| compound | symmetry | system | functional | remark | result |
|---|---|---|---|---|---|
| BaNb<sub>6</sub>O<sub>16</sub> | Amm2, orthorhombic | - | r2SCANh | - | average volume per atom 13.1 Å³ per atom |
| Ta<sub>2</sub>O<sub>5</sub> | Cm, monoclinic | - | r²SCAN | - | electron DOS effective mass 4.8 m_0; effective density of states at the conduction band edge at 300 K 2.6e+20 cm^-3; energy offset of the second conduction band from the first 0.30 eV; m<sub>h</sub>* 3.3 m_0; hole DOS effective mass 5.1 m_0; effective density of states for holes at T = 300 K 2.8e+20 cm^-3 |
| Ga<sub>3</sub>AsTe<sub>2</sub>Se | Cm, monoclinic | - | r2SCAN+rVV10 | - | C<sub>44</sub> 30.3 GPa; C<sub>55</sub> 27.5 GPa; C<sub>66</sub> 18.3 GPa; C<sub>15</sub> -7.6 GPa; C<sub>25</sub> 5.5 GPa; C<sub>35</sub> -11.9 GPa |
| HgSb<sub>2</sub> | I4<sub>1</sub>22, tetragonal | - | r2SCAN+D4 | - | density 7.72 g/cc; decomposition energy (negative if stable) 67 meV/atom; electronic density of states at the Fermi level N(E<sub>F</sub>) 0.19 per eV per atom |
| Er<sub>2</sub>TeS<sub>2</sub> | Immm, orthorhombic | - | HSE06+D3 | - | ΔE<sub>f</sub> -2.10 eV atom⁻¹ |
| Bi5O7Br | Cmce | - | r2SCAN shifted to the HSE06 gap with spin–orbit coupling | - | long-wavelength index of refraction 2.30; optical dielectric constant 5.27; refractive index n (λ = 589 nm) 2.40; long-wavelength birefringence 0.037; optical birefringence at 589 nm 0.042; Abbe number V<sub>d</sub> 16 |
| BaPd<sub>2</sub>InGa | P4/nmm, tetragonal | - | r²SCAN | - | ε<sub>2</sub>^inter(3 eV) 6.6; ε<sub>2</sub>^inter(5 eV) 4.3 |
| Sc<sub>3</sub>IrPd<sub>2</sub>Al<sub>3</sub> | P-62m, hexagonal | - | r²SCAN | - | ΔE<sub>f</sub> -0.93 eV atom⁻¹ |
| Li<sub>2</sub>PdSe<sub>2</sub> | Cmc2<sub>1</sub>, orthorhombic | - | LDA | - | calculated electronic band gap 0.22 eV |
| Rh2Ge on β-Ga2O3(001) | - | - | r2SCAN with HSE06 band edges | this method failed its lab check | n-SBH 1.26 eV; p-SBH 2.93 eV |
| CH3NH3AsO2·H2O | P21 | - | r2SCAN and r2SCAN+rVV10 | - | static ε<sub>r</sub> 5.3 |
| YRu2P2 | I4/mmm | - | r²SCAN | - | absorption cross section per particle volume (C<sub>abs</sub>/V) for a small sphere immersed in water, 400 to 700 nm 16 μm²/μm³; absorption cross section per particle volume (C<sub>abs</sub>/V) for a small sphere immersed in water, 700 to 1350 nm 5.9 μm²/μm³ |
| Ba<sub>2</sub>Cu(BO<sub>3</sub>)<sub>2</sub> | C2/m, monoclinic | for T = 300 K | r²SCAN | - | lattice heat conductivity 3.4 W/(m·K); isotope-pure lattice thermal conductivity (LTC) 3.4 W/(m·K); κ<sub>L</sub> at 100 nm grain size 2.7 W/(m·K); lattice thermal diffusivity 1.6 mm²/s; isochoric heat capacity Cv 2.12 MJ/(m³ K); mode-heat-capacity-weighted average anharmonic linewidth as a percentage of frequency 2.8 |
| NbRh2Pt6 | C2/m | - | r²SCAN | - | magnetisation μ<sub>0M</sub> 0.088 T; spin polarization at the Fermi level -2 % |
| KNO<sub>2</sub> | Cm, monoclinic | holes | r2SCAN with spin–orbit coupling | - | S at carrier concentration 1e+18 cm⁻³ and T = 900 K 847 μV K⁻¹; S at carrier concentration 1e+19 cm⁻³ and T = 900 K 649 μV K⁻¹; S at carrier concentration 1e+20 cm⁻³ and T = 900 K 450 μV K⁻¹; S at carrier concentration 1e+21 cm⁻³ and T = 900 K 253 μV K⁻¹ |
| Cs<sub>2</sub>TlWF<sub>6</sub> | Fm-3m, cubic | - | r2SCAN+U | - | magnetisation μ<sub>0M</sub> 0.17 T |